DFT results

TlSnF7 (P21/c) by r2SCAN meta-GGA => mean electron mass 0.43 electron masses
AlNb4Mo5 (P4/mmm, tetragonal) by PET-OMat-S (machine-learned potential) => elastic constant C44 36.87 GPa, Poisson's ratio (Hill average) 0.378, longitudinal speed of sound in a polycrystal 5.559 km/s, transverse speed of sound in a polycrystal 2.463 km/s, elastic Debye temperature 324.1 K
YScAu4 (P4/mmm) by r2SCAN meta-GGA => interband ε2 (3 eV) 10, interband ε2 (5 eV) 9.5
GaAl2Sb3 (Cc, monoclinic), valence-band holes by r2SCAN with spin–orbit coupling (remark: The undoped crystal's own electrons and holes change the coefficient by 10 μV/K or more up to 10¹⁸ per cm³ at 900 K, and the second set's often at heavier doping and lower temperature too. Those values hang on the gap, and on giving electrons and holes the same relaxation time. r2SCAN usually makes a gap too narrow. HSE06 gives these bands a gap of 1.35 eV) => Seebeck coefficient at 300 K (doping 1e+18 per cm³) 418 μV/K, Seebeck coefficient at 300 K (doping 1e+19 per cm³) 227 μV/K, Seebeck coefficient at 300 K (doping 1e+20 per cm³) 81 μV/K, Seebeck coefficient at 300 K (doping 1e+21 per cm³) 28 μV/K
ZrAgPdAu (Pmmm, orthorhombic) by PBEsol+DMFT => largest lasting moment of a d shell in the paramagnet 0.014 μB, largest instantaneous moment of a d shell 0.725 μB, mass enhancement of the quasiparticles 1.006
Rb2Mn3Se4 (Ibam, orthorhombic) by r2SCAN+rVV10 => elastic constant (C44) 16.3 GPa, elastic constant (C55) 14.0 GPa, elastic constant (C66) 19.4 GPa
orthorhombic Cu3Sn(100)/tetragonal Sr4P2O(101) interface by r2SCAN+rVV10 => shortest distance across 2.29 Å, interface dipole 2.83 eV
Y6TeO12 (R-3, rhombohedral), interstitial H (H_{i}) by r2SCAN with HSE06 band edges (remark: further charges may be stable) => transition level above valence band (+1/-1) 3.47 eV, transition level below conduction band (+1/-1) 1.28 eV
ordered Mg0.5Hg0.5S (R3m, rhombohedral), (10-14) face, top layer a half layer of MgHg, then S, from the bulk band edges by r2SCAN meta-GGA => surface electron affinity 5.37 eV
K3LuSb2O6 (P-3m1, trigonal) by HSE06 hybrid DFT => computed band gap 3.71 eV
V2FePd5 (Pbam) by r2SCAN meta-GGA => states at the Fermi level 0.64 per eV per atom
dreyerite (BiVO4) by GW (G0W0@r2SCAN) => computed least direct gap 4.15 eV, quasiparticle weight at valence top 0.77, quasiparticle weight at conduction bottom 0.74, computed band gap with spin-orbit coupling 3.95 eV, computed least direct gap with spin-orbit coupling 3.95 eV
Mg8PtAg2 (C2/m, monoclinic) by r2SCAN meta-GGA => bulk modulus 54 GPa
ZrPt6Zn (P4/mmm) by r2SCAN meta-GGA => volume 15.5 Å³ per atom
Na2S3 (C2/c, monoclinic) by HSE06, on the structure from r2SCAN+rVV10 => electronic permittivity in HSE06 4.15
Ba3LaO4 (C2/m, monoclinic), biaxially strained by -1.5% in the (001) plane by HISS => volume 19.3 Å³ per atom
Pb4HgSe5 (I4/mmm) by OFR2 => density of states within about 0.2 eV of the Fermi level 0.068 states/eV per atom
As2Se2S (C2/m, monoclinic), S antisite on the Se site (S_{Se}), Wyckoff 4i, x = 0.27, y = 0, z = 0.33, growth conditions giving the defect its lowest formation energy by r2SCAN+rVV10 with HSE06 band edges => formation energy with Fermi level in mid gap 0.10 eV
Cu5Sn2Te7 (C2, monoclinic) by r2SCAN+rVV10 => states at the Fermi level per eV per atom of its element (Cu 3d) 0.23, states at the Fermi level per eV per atom of its element (Sn 5s) 0.013, states at the Fermi level per eV per atom of its element (Sn 5p) 0.052, states at the Fermi level per eV per atom of its element (Te 5s) 0.007, states at the Fermi level per eV per atom of its element (Te 5p) 0.35
Cs8H3Br4Cl (R-3m, rhombohedral) by r2SCAN+rVV10 => field gradient Vzz (H) -0.014 ×10²¹ V/m², field gradient's asymmetry (H) 0.37, quadrupole coupling size (H) 0.0010 MHz, highest NQR line (H) 0.0008 MHz, field gradient Vzz (Cl) -0.34 ×10²¹ V/m², field gradient's asymmetry (Cl) 0.00
Mo2P (I4/mcm, tetragonal) by PBEsol+DMFT => largest lasting moment of a d shell in the paramagnet 0.098 μB, largest instantaneous moment of a d shell 1.758 μB, mass enhancement of the quasiparticles 1.127
Li2Mo3S4 (P-1, triclinic) by r2SCAN meta-GGA => volume 16.5 Å³ per atom
D024 TiPd3 (P63/mmc), (10-11) surface, ending in TiPd over TiPd3 by r2SCAN meta-GGA => work function 4.62 eV
Y3Mg3RhCuZn (P-6), (10-10) surface, ending in half a plane of Mg over MgCu by r2SCAN meta-GGA => work function 3.35 eV
CsAlSb4 (Pnma, orthorhombic), (101) face by r2SCAN+rVV10 => surface energy 0.53 J/m²
Hf4CuSi3 (Pmm2, orthorhombic) by r2SCAN meta-GGA => nearest neighbours (Cu–Si) 2.35 Å, nearest neighbours (Si–Si) 2.44 Å, nearest neighbours (Hf–Si) 2.69 Å
NH4AgMoSe4 (P1, triclinic) by r2SCAN+rVV10 => distance to the next valence band 0.24 eV
Pb3Zn2S5 (Cm, monoclinic), Br at the S position (Br_{S}) (site 3 of 5), on 1 of 15 sublattice sites by HLE17 => computed widest gap near the Fermi level 1.446 eV, computed gap between filled and empty levels 0.000 eV
ordered Hf0.5Zr0.5O2 (Pc, monoclinic), O-O pair (O_{i}–O_{i}), chemically ordered alloy by HSE06 hybrid DFT => transition level above valence band (+2/0) 1.09 eV, transition level below conduction band (+2/0) 4.50 eV
MoO3 (R3c, rhombohedral) by r2SCAN with spin–orbit coupling => valence spin splitting 0.00 meV, conduction spin splitting 130 meV
SrScIrO6 (P312, trigonal) by r2SCAN meta-GGA => volume 14.3 Å³ per atom
CaZnIn (Pnma, orthorhombic) by r2SCAN meta-GGA => bulk modulus 49 GPa